monoclinic Ac(CN₂)Cl in P2₁/m, No. 11
functional: r²SCAN
electrons per atom (filled shells, N 2p): 3.8
band centre from the valence band top (filled shells, N 2p): -2.75 eV
electrons per atom (filled shells, Cl 3p): 5.3
band centre from the valence band top (filled shells, Cl 3p): -2.61 eV

Y3InAl in Cmcm
functional: r²SCAN
mean Bader charge (In): -1.56 e
mean Bader charge (Al): -1.41 e

yavapaiite-type BaGe(PO₄)₂ in C2/m, No. 12, point defect Tb_Ba, at the chemical potential limit most favorable to the defect
functional: r2SCAN with HSE06 band edges
formation energy with Fermi level in mid gap: 2.00 eV

rhombohedral In₂(CN₂)₃ in R3̄c, No. 167
functional: r²SCAN
electron Frohlich coupling: 2.40
electron polaron binding: 134 meV
electron polaron mass: 1.3 m_e
hole Frohlich coupling: 5.45
hole polaron binding: 320 meV
mean longitudinal polar phonon: 55 meV

SiO2 in Pa-3
functional: r2SCAN0
energy of formation: -3.06 eV per atom
observed: SiO2 (alpha quartz, P3121): formation enthalpy = -910.94 kJ/mol

orthorhombic Sr₂La₂O₅ in Cmce, No. 64
functional: the RPA on formation and cohesion (on r2SCAN's orbitals)
formation energy by the RPA: -3.28 eV per atom

monoclinic Pb₃(AsO₄)₂ in C2/c, No. 15
functional: HSE
calculated band gap: 4.29 eV

CrO(PO4) in Cc
functional: r2SCAN+U shifted to the HSE06 gap
onset of direct absorption at 1 per μm: 3.53 eV
calculated onset above band gap: 0.08 eV
onset of direct absorption at 10 per μm: 4.09 eV
direct absorption at 589 nm: 0.00 per μm
efficiency of an ideal solar cell 0.5 μm thick by direct absorption: 1.1 %